Computed values

We ran r²SCAN+rVV10 on Ca6GeO8 (space group Fm-3m, No. 225) (lattice fixed to that of Sr6GeO8) and found that its theoretical smallest direct gap is 2.498 eV.